r2SCAN run on La5Ir2Ag [I4/mcm, #140] finished: magnetic moment = 0.81 μB/formula unit
r²SCAN+rVV10 run on CsBiO2 [R-3, #148] finished: magnetic moment = 0.00 μB/formula unit
PBEsol run on CoPt3Ni2 [P4/mmm, #123] (remark: another spin order may be lower) finished: magnetic moment = 4.19 μB/formula unit
HSE06 run on Ra2LaOsO6 [Fm-3m, #225] (remark: other calculations of this phase find no net moment) finished: magnetic moment = 3.0 μB/formula unit
HSEsol run on MnSnGe [I4mm] (remark: another spin order may be lower) finished: magnetic moment = 3.43 μB/formula unit
r²SCANh run on Ba3Lu2O6 [I4/mmm, #139] finished: magnetic moment = 0.00 μB/formula unit
LDA run on rock-salt chromium(III) nitride (remark: not the ground state) finished: magnetic moment = 1.29 μB/formula unit
r2SCAN run on Ru3Ir [Pm-3m, #221] finished: magnetic moment = 0.00 μB/formula unit
PBEsol run on GdS [Fm-3m] finished: magnetic moment = 0.00 μB/formula unit
r2SCAN run on K2Sn2O3 [C2/m, #12] finished: magnetic moment = 0.00 μB/formula unit
HSE06 run on Hf3GeO7 [R3m, #160] finished: magnetic moment = 0.00 μB/formula unit
r2SCAN run on calcium yttrium aluminate [I4mm, #107] finished: magnetic moment = 0.00 μB/formula unit